W$_2$Ni$_3$Ir$_4$ in #12, 193Ir nuclear gamma resonance (NGR) spectrum | DFT (r2SCAN) | ⟨δ⟩ relative to Ir metal 0.87 mm/s
Y$_3$Ir$_2$Si in #62, 193Ir nuclear gamma resonance (NGR) spectrum | DFT (r2SCAN) | ⟨δ⟩ relative to Ir metal 1.93 mm/s